Simulation summary

With DFT (r2SCAN), we obtain for YMg5Au2 (Immm) a ρλ figure of merit along the worst transport axis of 12.6 ×10⁻¹⁶ Ω m².
Calculations on SrMgCo2Ge2 (P-3m1) with DFT (r2SCAN) yield a ρλ figure of merit along the worst transport axis of 138 ×10⁻¹⁶ Ω m².
Calculations on Zr3SbSe8 (R-3m) with r²SCAN+rVV10 yield a ρλ figure of merit along the worst transport axis of 934 ×10⁻¹⁶ Ω m².
With DFT (r2SCAN), we obtain for La2YAg3 (P4/mmm) a ρλ figure of merit along the worst transport axis of 17.3 ×10⁻¹⁶ Ω m².
With DFT (r2SCAN), we obtain for Lu3Cu4Si4 (Immm) a ρλ figure of merit along the worst transport axis of 46.7 ×10⁻¹⁶ Ω m².
With DFT (r2SCAN), we obtain for YMg16Al12 (R3m) a ρλ figure of merit along the worst transport axis of 24.6 ×10⁻¹⁶ Ω m².
With DFT (r2SCAN), we obtain for Hf2Zn3In (Fmmm) a ρλ figure of merit along the worst transport axis of 19.7 ×10⁻¹⁶ Ω m².
With DFT (r2SCAN), we obtain for Ni2RhSe4 (P-1) a ρλ figure of merit along the worst transport axis of 29.9 ×10⁻¹⁶ Ω m².
Calculations on Mg3Zr2In3 (Pmmm) with DFT (r2SCAN) yield a ρλ figure of merit along the worst transport axis of 22.9 ×10⁻¹⁶ Ω m².
With DFT (r2SCAN), we obtain for Pd5Au2Ga (I4/mmm) a ρλ figure of merit along the worst transport axis of 23.6 ×10⁻¹⁶ Ω m² and a current spin polarization of 5 %.
With r²SCAN+rVV10, we obtain for Y5SbSe5 (C2/m) a ρλ figure of merit along the worst transport axis of 33.6 ×10⁻¹⁶ Ω m².
Calculations on TbScGe (I4/mmm) with DFT (r2SCAN) yield a ρλ figure of merit along the worst transport axis of 63.9 ×10⁻¹⁶ Ω m² and a current spin polarization of 53 %.